Computed values

## K2HgAcF8 (space group P-1, no. 2)
r2SCAN shifted to the HSE06 gap results
n(589 nm) at 43° from the b axis: 1.51
refractive index at 29° from [001] at a wavelength of 589 nm: 1.77
refractive index at 589 nm in a direction 41° from the a axis: 1.81

## Li2UPuF8 (space group I-4, no. 82)
r2SCAN+U shifted to the HSE06 gap results
n⊥c (λ = 589 nm): 1.46
refractive index n in the crystallographic c direction at λ = 589 nm: 1.33

## Rb2Pb2AsP (space group P3m1, no. 156)
r2SCAN shifted to the HSE06 gap + SOC results
n⊥c (λ = 589 nm): 3.95
refractive index n in the crystallographic c direction at λ = 589 nm: 2.82

## CsBrF4 (cesium tetrafluoridobromate(III)) (space group C2/c, no. 15)
r2SCAN shifted to the HSE06 gap results
refractive index n in the crystallographic c direction at λ = 589 nm: 1.55
refractive index n along [010] at λ = 589 nm: 1.59
refractive index along a* (λ = 589 nm): 1.72

## Cs3RbMn2Cl8 (space group P-3m1, no. 164)
r2SCAN+U+rVV10 shifted to the HSE06 gap results
n⊥c (λ = 589 nm): 1.61
refractive index n in the crystallographic c direction at λ = 589 nm: 1.65

## Bi2GaTaO7 (space group Imma, no. 74)
r2SCAN shifted to the HSE06 gap + SOC results
index of refraction for a-polarized light (589 nm): 2.67
refractive index n along [010] at λ = 589 nm: 2.54
refractive index n in the crystallographic c direction at λ = 589 nm: 2.61

## K3TmV2O8 (space group P-3m1)
r2SCAN shifted to the HSE06 gap results
n⊥c (λ = 589 nm): 1.84
refractive index n in the crystallographic c direction at λ = 589 nm: 1.92

## CsLiTl2Br8 (space group R32, no. 155)
r2SCAN+rVV10 shifted to the HSE06 gap results
n⊥c (λ = 589 nm): 2.17
refractive index n in the crystallographic c direction at λ = 589 nm: 2.05

## RbHoSiSe4 (space group P21/m, no. 11)
r2SCAN+rVV10 shifted to the HSE06 gap results
refractive index at 33° from [001] at a wavelength of 589 nm: 2.36
refractive index n along [010] at λ = 589 nm: 2.44
refractive index at 589 nm in a direction 14° from the a axis: 2.49

## Rb2PbNp2Se6 (space group C2/m, no. 12)
r2SCAN+rVV10 shifted to the HSE06 gap results
index of refraction at 589 nm almost perpendicular to the ab-plane: 2.34
refractive index at 589 nm in a direction 35° from the a axis: 2.57
n(589 nm) at 35° from the b axis: 3.02

## In3UCl7 (space group Cm, no. 8)
r2SCAN+U shifted to the HSE06 gap results
index of refraction at 589 nm almost perpendicular to the ab-plane: 2.03
refractive index at 589 nm in a direction 6° from the a axis: 2.14
refractive index n along [010] at λ = 589 nm: 2.17

## La4As2O3S6 (space group Iba2)
r2SCAN shifted to the HSE06 gap results
index of refraction for a-polarized light (589 nm): 2.44
refractive index n along [010] at λ = 589 nm: 2.44
refractive index n in the crystallographic c direction at λ = 589 nm: 2.49

## CsLiRuCl6 (space group P312, no. 149)
r2SCAN+rVV10 shifted to the HSE06 gap results
n⊥c (λ = 589 nm): 1.41
refractive index n in the crystallographic c direction at λ = 589 nm: 1.89

## AmAtF (space group P4/nmm)
r2SCAN+rVV10 shifted to the HSE06 gap results
n⊥c (λ = 589 nm): 2.43
refractive index n in the crystallographic c direction at λ = 589 nm: 2.30

## LaVS3 (space group Pnma, no. 62)
r2SCAN shifted to the HSE06 gap results
index of refraction for a-polarized light (589 nm): 2.15
refractive index n along [010] at λ = 589 nm: 2.56
refractive index n in the crystallographic c direction at λ = 589 nm: 3.08

## Rb3Sr3IO8 (space group R-3m)
r2SCAN shifted to the HSE06 gap results
n⊥c (λ = 589 nm): 1.73
refractive index n in the crystallographic c direction at λ = 589 nm: 1.74

## C14H14FeO7 (space group P21, no. 4)
r2SCAN+rVV10 shifted to the HSE06 gap results
refractive index at 46° from [001] at a wavelength of 589 nm: 1.73
refractive index at 589 nm in a direction 25° from the a axis: 1.77
refractive index n along [010] at λ = 589 nm: 1.77

## TlCuTcBr6 (space group P312)
r2SCAN+rVV10 shifted to the HSE06 gap results
n⊥c (λ = 589 nm): 2.46
refractive index n in the crystallographic c direction at λ = 589 nm: 2.66

## BaAgCdCl6 (space group C2, no. 5)
r2SCAN+rVV10 shifted to the HSE06 gap results
refractive index at 589 nm in a direction 30° from the a axis: 1.70
refractive index n along [010] at λ = 589 nm: 2.00
refractive index at 35° from [001] at a wavelength of 589 nm: 2.07

## orthorhombic caesium lead bromide
r2SCAN+rVV10 shifted to the HSE06 gap results
index of refraction for a-polarized light (589 nm): 2.04
refractive index n along [010] at λ = 589 nm: 2.10
refractive index n in the crystallographic c direction at λ = 589 nm: 2.07

## (ClO2)GeF5 (space group C2221, no. 20)
r2SCAN+rVV10 shifted to the HSE06 gap results
index of refraction for a-polarized light (589 nm): 1.70
refractive index n along [010] at λ = 589 nm: 1.51
refractive index n in the crystallographic c direction at λ = 589 nm: 1.73

## LiAg2NbSe4 (space group P-42m)
r2SCAN+rVV10 shifted to the HSE06 gap results
n⊥c (λ = 589 nm): 2.62
refractive index n in the crystallographic c direction at λ = 589 nm: 2.56

## TlBi2InO6 (space group R3, no. 146)
r2SCAN shifted to the HSE06 gap results
n⊥c (λ = 589 nm): 2.49
refractive index n in the crystallographic c direction at λ = 589 nm: 2.37

## Cs2K4Zn2O5 (space group C2/m, no. 12)
r2SCAN shifted to the HSE06 gap results
refractive index at 39° from [001] at a wavelength of 589 nm: 1.76
refractive index n along [010] at λ = 589 nm: 1.84
refractive index at 589 nm in a direction 39° from the a axis: 1.84

## Rb3Np3ZrSe8 (space group R-3m, no. 166)
r2SCAN+rVV10 shifted to the HSE06 gap results
n⊥c (λ = 589 nm): 2.15
refractive index n in the crystallographic c direction at λ = 589 nm: 2.30

## Rb2CaCuCl5 (space group Cmc21, no. 36)
r2SCAN+rVV10 shifted to the HSE06 gap results
index of refraction for a-polarized light (589 nm): 1.71
refractive index n along [010] at λ = 589 nm: 1.68
refractive index n in the crystallographic c direction at λ = 589 nm: 1.68